DFT results

According to r²SCAN, Zr4C3N (space group R-3m) has a depth of absorption at 30.4 nm by TDDFT of 7.3 nm, a depth of absorption at 58.4 nm by TDDFT of 11.5 nm, a reflectance at 30.4 nm by TDDFT of 6.74 % and a reflectance at 58.4 nm by TDDFT of 17.7 %.